First-principles data

Within r2SCAN+rVV10, yttrium disilicide (space group P42/mmc) is found to have a unit-cell volume (12 atoms) of 228.5 Å³ and a volume per atom of 19.04 Å³. Co4InGe3 (space group R3) was studied in DFT-PBEsol, where its unit cell volume (hexagonal axes, Z = 3) equals 305.7 Å³. CoFe (space group P21/m) was studied in MEAM (force field), where its conventional cell volume (4 atoms) equals 45.78 Å³. Fe4Co3Ni (space group Pmmm) was studied in GAM, where its unit cell volume equals 94.46 Å³ and its number of atoms in the cell equals 8. NbTa2SiC4 (space group P3m1) was studied in LAK, where its unit-cell volume (8 atoms) equals 107.9 Å³. Within r2SCAN+rVV10, C13H22O (space group P-1) is found to have a volume of the conventional unit cell of 587.5 Å³ and a number of formula units Z of 2. Within DFT-PBEsol, K4SiGeAs4 (space group I222) is found to have a unit-cell volume (20 atoms) of 592.6 Å³ and a volume per atom of 29.63 Å³. zinc telluride (space group R-3m) was studied in r2SCAN+rVV10, where its cell volume V (hexagonal axes, 12 atoms) equals 335.0 Å³. MoMn3C (space group P-4m2) was studied in DFT (r2SCAN), where its cell volume V equals 59.45 Å³ and its number of formula units Z equals 1. Within DFT (r2SCAN), Ag3Al (space group Pmm2) is found to have a volume of the conventional unit cell of 66.86 Å³, a number of atoms in the cell of 4 and a volume per atom of 16.72 Å³. Within MACE-MPA-0+D3(BJ) (machine-learned potential), HgBr (space group I4/mmm) is found to have a cell volume (8 atoms) of 252.6 Å³. Ba3SrFe4O10 (space group C2) was studied in DFT (r2SCAN), where its volume of the unit cell equals 565.2 Å³ and its number of formula units Z equals 2. Within DFT-PBEsol, PtRu3 (space group Pmmm) is found to have a cell volume (Z = 1) of 54.96 Å³. Within SevenNet-l3i5 (machine-learned potential), B2 VRu (space group Pm-3m) is found to have a unit-cell volume of 27.40 Å³ and a number of formula units Z of 1. Ba2MgSe3 (space group Pnma) was studied in r2SCAN+rVV10, where its conventional cell volume (24 atoms) equals 734.2 Å³. Al2NP (space group P3m1) was studied in PW91, where its conventional cell volume (4 atoms) equals 61.84 Å³. Within DFT-PBEsol, Nb3Ta4Mo (space group P4/mmm) is found to have a unit cell volume (8 atoms) of 138.0 Å³. SrSb2 (space group P21/m) was studied in r2SCAN-L, where its unit cell volume equals 195.2 Å³ and its number of formula units Z equals 2. Within DFT (LDA), CaPtO3 (space group Cmcm) is found to have a volume of the unit cell (20 atoms) of 219.8 Å³. Al5PAs2Sb2 (space group Imm2) was studied in DFT (r2SCAN), where its unit cell volume equals 496.0 Å³, its number of atoms in the cell equals 20 and its volume per atom equals 24.80 Å³. ZrNb (space group P4/nmm) was studied in PET-OMAD-S (machine-learned potential), where its volume of the conventional unit cell (Z = 2) equals 79.08 Å³. indium bismuthide (space group I4/m) was studied in DFT (LDA), where its unit-cell volume equals 459.0 Å³ and its number of atoms in the cell equals 16. silver antimony sulfide (space group P2/c) was studied in DFT (r2SCAN), where its unit cell volume (16 atoms) equals 357.8 Å³. HfTe (space group P-6m2) was studied in hybrid DFT (HSE06), where its unit cell volume (Z = 1) equals 46.42 Å³. Within HSEsol, GeSi3C3Sn (space group Cm) is found to have a unit cell volume (Z = 2) of 216.8 Å³. Pb2HfZrO6 (space group P4/mmm) was studied in MACE-MPA-0 (machine-learned potential), where its unit cell volume (10 atoms) equals 146.4 Å³. NaSr2ReO6 (space group I4/m) was studied in DFT (r2SCAN), where its unit cell volume (20 atoms) equals 265.0 Å³. CaPb3Se2S2 (space group P4/mmm) was studied in PET-MAD-S 1.6 (machine-learned potential), where its unit cell volume equals 219.3 Å³ and its number of formula units Z equals 1. Within PET-OMAD-S (machine-learned potential), K2Na2SiGeAs4 (space group C2) is found to have a cell volume V (20 atoms) of 545.6 Å³. M-fergusonite lutetium niobate was studied in DFT (r2SCAN), where its volume of the conventional unit cell (Z = 4) equals 284.6 Å³. rock-salt vanadium mononitride was studied in DFT-PBEsol, where its unit cell volume (8 atoms) equals 67.58 Å³. Within DFT (r2SCAN), MgZr5Al3 (space group P63/mcm) is found to have a cell volume of 364.5 Å³, a number of atoms in the cell of 18 and a volume per atom of 20.25 Å³.